Computed values

compound  symmetry  method  result
Nb₅As₄  I4/m  r²SCAN  volume of the unit cell 340.2 Å³; number of formula units Z 2; volume per atom 18.90 Å³
MnLaSi₂  Cmcm  r²SCAN  volume of the unit cell 314.1 Å³; number of atoms in the cell 16; volume per atom 19.63 Å³
Zn₂CdTe₃  P6₃mc  Stillinger-Weber (force field)  volume of the unit cell (12 atoms) 361.6 Å³; volume per atom 30.13 Å³
Pt₂NiCu  P-1  PBEsol  volume of the unit cell 104.4 Å³; number of formula units Z 2; volume per atom 13.05 Å³
AuSrAs  P-6m2  LDA  volume of the unit cell 210.0 Å³; number of atoms in the cell 9; volume per atom 23.33 Å³
Co₂VO₇P  Cm  r²SCAN+U  volume of the unit cell 249.9 Å³; number of formula units Z 2
Sn₄InLi  P4/mmm  r²SCAN  volume of the unit cell (Z = 2) 315.5 Å³; volume per atom 26.29 Å³
NbSeF₉  R3  r²SCAN+rVV10  volume of the unit cell (hexagonal axes, Z = 12) 1942 Å³